Simulation summary

| Formula | Symmetry | Theory | Result |
|---|---|---|---|
| rhombohedral AlInO$_3$ | R32 | SevenNet-l3i5+D3(BJ) (machine-learned potential) | unit-cell volume (hexagonal axes) 321.3 Å³; number of formula units Z 6 |
| monoclinic Co$_3$Sn$_4$ | C2/m | r2SCAN | cell volume V 251.3 Å³; number of atoms in the cell 14; volume per atom 17.95 Å³ |